a C9H4FeN2O4(001) slab (P2_1/c, monoclinic) (H (out of CH2) termination above N (out of CN), C (out of CH), H (out of CH), C (out of CN), N, CH (out of CH2) and C) was studied in r²SCAN+rVV10, where its specific surface energy equals 0.4 J m⁻². Within rVV10, tin monoselenide (P3m1, trigonal) (+1.2% biaxial strain in the (0001) plane) (remark: doubtful: it relaxed to a cell whose proportions differ from the given one's by over 8%) is found to have a softest optical mode frequency at q = 0 (negative if unstable) of 126.3 cm^-1. Within r2SCAN, RbK3Os2O6 (P-3, trigonal) is found to have an average Bader volume per Rb atom of 26.9 Å3, an average Bader volume per K atom of 21.9 Å3, an average Bader volume per Os atom of 27.6 Å3 and an average Bader volume per O atom of 19.9 Å3. Within HSE06, PtPdV6Si4 (Pm, monoclinic) (-3% uniaxial strain along [010]) is found to have a cell volume per atom of 13 Å^3/atom.